- Au₂Ti in I4/mmm, pair: Au Ti: a learned potential, in random cells that it relaxed and DFT didn't ordering energy by a learned potential, in cells that it relaxed and DFT didn't 221 meV per atom